We ran HSE06+BSE on KLi$_2$F$_3$ (I4/mmm) and found that its binding energy of the first direct exciton is 1.774 eV, its lowest bright exciton energy is 7.617 eV and its real part of the complex refractive index at 589 nm with excitonic effects is 1.473.
When SrAgAlGe$_2$ (I$\bar{4}$m2) is calculated with r2SCAN meta-GGA, the imaginary part of the interband dielectric function at 0.5 eV is 26, the imaginary part of the interband dielectric function at 0.75 eV is 22, the imaginary part of the interband dielectric function at 1 eV is 21, the imaginary part of the interband dielectric function at 1.25 eV is 16, the imaginary part of the interband dielectric function at 1.5 eV is 20 and the imaginary part of the interband dielectric function at 2 eV is 17.
We ran HSE06 with spin–orbit coupling on n-type carriers in SnB$_2$S$_4$ (Cccm) and found that its maximum PF/τ at room temperature is 13 ×10¹⁰ W/(m K² s), its maximum PF/τ at 600 K is 29 ×10¹⁰ W/(m K² s) and its maximum PF/τ at 900 K is 40 ×10¹⁰ W/(m K² s).
We ran r²SCAN+rVV10 on CuSiF6·4H2O (P21/c) and found that its magnetic polarization J is 0.068 T.